Calculated properties

| Compound | Symmetry | Theory | Result |
|---|---|---|---|
| Na4ZnP6O18·6H2O | P-1 | r²SCAN shifted to the HSE06 gap | refractive index at long wavelengths 1.50; electronic permittivity 2.24; refractive index at 589 nm 1.50; birefringence at long wavelengths 0.032; birefringence at 589 nm 0.033; Abbe number 83 |
| BiAsN | Cm | r²SCAN shifted to the HSE06 gap+SOC | refractive index at long wavelengths 3.55; electronic permittivity 12.6; refractive index at 589 nm 3.90; birefringence at long wavelengths 1.019; birefringence at 589 nm 1.237; onset of direct absorption at 1 per μm 0.73 eV |
| Ac1 H2 Np1 O6 | P-1 | r²SCAN shifted to the HSE06 gap | refractive index at long wavelengths 1.95; electronic permittivity 3.79; refractive index at 589 nm 2.00; birefringence at long wavelengths 0.254; birefringence at 589 nm 0.276; Abbe number 24 |
| Br6 Cs1 Cu1 Mn1 | P1 | r²SCAN+U+rVV10 shifted to the HSE06 gap | refractive index at long wavelengths 2.33; electronic permittivity 5.43; refractive index at 589 nm 2.48; birefringence at long wavelengths 0.179; birefringence at 589 nm 0.689; onset of direct absorption at 1 per μm 1.36 eV |
| C10H6N2O4S | P-1 | r²SCAN+rVV10 shifted to the HSE06 gap | refractive index at long wavelengths 1.98; electronic permittivity 3.93; refractive index at 589 nm 2.14; birefringence at long wavelengths 0.796; birefringence at 589 nm 1.041; onset of direct absorption at 1 per μm 2.52 eV |
| F8 Fe2 Zr1 | C2/m | r²SCAN+U shifted to the HSE06 gap | refractive index at long wavelengths 1.55; electronic permittivity 2.39; refractive index at 589 nm 1.56; birefringence at long wavelengths 0.035; birefringence at 589 nm 0.041; Abbe number 50 |
| Cs2 H6 In1 K1 | Fm-3m | r²SCAN shifted to the HSE06 gap | refractive index at long wavelengths 1.83; electronic permittivity 3.37; refractive index at 589 nm 1.89; Abbe number 20; onset of direct absorption at 1 per μm 4.25 eV; calculated onset above band gap 1.25 eV |
| CaSnN2 | R-3m | r²SCAN shifted to the HSE06 gap | refractive index at long wavelengths 2.48; electronic permittivity 6.16; refractive index at 589 nm 2.60; birefringence at long wavelengths 0.109; birefringence at 589 nm 0.116; Abbe number 16 |